Calculated properties

We ran PBEsol on AlB2-type WB2 and found that its volume of the unit cell (Z = 1) is 26.09 Å³. When cubic TiZnF6 (Fm-3m) is calculated with PBEsol, the volume of the unit cell (32 atoms) is 467.4 Å³ and the volume per atom is 14.61 Å³. When orthorhombic SnHgCs2Te4 (Fddd) is calculated with r²SCAN+rVV10, the unit cell volume (64 atoms) is 2680 Å³ and the volume per atom is 41.88 Å³. We ran HSE06 on trigonal Ga2In2AsP3 (P3m1) and found that its unit cell volume (8 atoms) is 189.2 Å³ and its volume per atom is 23.64 Å³.